Mg6Cd2Sn (P-62m, no. 189) | r²SCAN | unit-cell volume: 197.5 Å³ | number of formula units Z: 1
Sn3Te2S2 (P-1) | GGA-PBEsol | unit-cell volume (7 atoms): 198.5 Å³
Sn3P4 (C2/m) | r²SCAN | unit-cell volume: 322.0 Å³ | number of formula units Z: 2
Fe3RuS8 (P2/m, no. 10) | r2SCAN+rVV10 | unit-cell volume (12 atoms): 166.7 Å³
Sn2Pb3Ge5 (I-4m2) | SCAN | unit-cell volume (Z = 2): 611.6 Å³
InAlPSb (R3m, no. 160) | SevenNet-0 (machine-learned potential) | unit-cell volume (hexagonal axes, 12 atoms): 329.3 Å³
Cd3SnS4 (P4/mmm, no. 123) | vdW-DF3-opt1 | unit-cell volume: 166.9 Å³ | number of atoms in the cell: 8 | volume per atom: 20.87 Å³
Sr3Mg2Al4 (C2/m) | GGA-PBEsol | unit-cell volume: 494.3 Å³ | number of atoms in the cell: 18
LaPoBr (Pnma, no. 62) | r2SCAN+rVV10 | unit-cell volume (Z = 4): 377.9 Å³
KScGa8 (C2/m, no. 12) | GGA-PBEsol | unit-cell volume (20 atoms): 394.8 Å³
BaRhO6I (P312, no. 149) | LAK | unit-cell volume: 140.4 Å³ | number of formula units Z: 1 | volume per atom: 15.60 Å³
Hg3S2Te (P3m1, no. 156) | SevenNet-0 (machine-learned potential) | unit-cell volume: 181.3 Å³ | number of atoms in the cell: 6 | volume per atom: 30.21 Å³
Ru3Ti2Al (P-3m1, no. 164) | GGA-PBEsol | unit-cell volume (Z = 1): 82.65 Å³
WRe3 (P63/mmc, no. 194) | r²SCAN | unit-cell volume: 120.5 Å³ | number of formula units Z: 2
SnSSe (R3m, no. 160) | PBE+D3(BJ) | unit-cell volume (hexagonal axes): 203.3 Å³ | number of atoms in the cell: 9
LiLa2TaO6 (R-3, no. 148) | HSE | unit-cell volume (hexagonal axes): 380.1 Å³ | number of formula units Z: 3 | volume per atom: 12.67 Å³